r²SCAN+rVV10 run on Br6CsMgRb3 (R-3c) finished: unit-cell volume (hexagonal axes) = 2377 Å³, number of formula units Z = 6
DFT (PBEsol) run on Br6K2V (C2/m) finished: unit-cell volume (Z = 2) = 525.9 Å³
r²SCAN+rVV10 run on NaNbO7Se2 (Cmc21) finished: unit-cell volume = 602.8 Å³, number of formula units Z = 4
SevenNet-0+D3(BJ) (machine-learned potential) run on BiLiO2 (P-6m2) finished: unit-cell volume (4 atoms) = 61.88 Å³
HSE06 hybrid DFT run on CuInGaO4 (P2/m) finished: unit-cell volume (Z = 2) = 161.0 Å³, volume per atom = 11.50 Å³
r2SCAN meta-GGA run on B19 IrW (Pmma) finished: unit-cell volume (Z = 2) = 59.80 Å³
DFT (PBEsol) run on CN4Ti4V (Immm) finished: unit-cell volume (20 atoms) = 184.2 Å³
r2SCAN meta-GGA run on CmSi2 (I41/amd) finished: unit-cell volume = 232.7 Å³, number of atoms in the cell = 12
DFT (PBEsol) run on Ba6FeCoC8 (P-1) finished: unit-cell volume (16 atoms) = 319.7 Å³, volume per atom = 19.98 Å³
r2SCAN meta-GGA run on AsCoS (Pmn21) finished: unit-cell volume = 88.14 Å³, number of formula units Z = 2
SevenNet-l3i5 (machine-learned potential) run on In5GaPSb2As3 (Cm) finished: unit-cell volume = 723.5 Å³, number of formula units Z = 2
r²SCAN+rVV10 run on Bi2CdO4 (C2/m) finished: unit-cell volume = 236.2 Å³, number of formula units Z = 2
HSE06 hybrid DFT run on AcRbSe2 (P63/mmc) finished: unit-cell volume (Z = 2) = 293.5 Å³
DFT-LDA run on Al9LaSr2 (R-3m) finished: unit-cell volume (hexagonal axes, Z = 3) = 744.7 Å³
B1WC run on HfN2Zn (P3m1) finished: unit-cell volume = 47.07 Å³, number of atoms in the cell = 4
r2SCAN meta-GGA run on BiNbO4 (I41/a) finished: unit-cell volume (24 atoms) = 321.3 Å³, volume per atom = 13.39 Å³
r2SCAN meta-GGA run on FeSi2Ti (Fm-3m) finished: unit-cell volume (Z = 4) = 204.2 Å³
DFT (PBE) run on Ho3V2Sn6 (Pmmn) finished: unit-cell volume = 519.4 Å³, number of atoms in the cell = 22
LAK run on LiP3Si2 (Cmc21) finished: unit-cell volume (24 atoms) = 464.4 Å³, volume per atom = 19.35 Å³
GFN1-xTB (tight binding) run on AlGa5In2N8 (Cm) finished: unit-cell volume = 440.9 Å³, number of formula units Z = 2
r²SCAN+D4 run on CsKSe (R-3m) finished: unit-cell volume (hexagonal axes) = 782.8 Å³, number of formula units Z = 6, volume per atom = 43.49 Å³
r2SCAN meta-GGA run on BeSSe7V4 (R3m) finished: unit-cell volume (hexagonal axes, Z = 3) = 762.1 Å³
r²SCAN+SOC run on CsSn4Bi3 (P4/mmm) finished: unit-cell volume = 301.5 Å³, number of atoms in the cell = 8
DFT (PBEsol) run on GeZr5 (P-62m) finished: unit-cell volume (Z = 1) = 125.4 Å³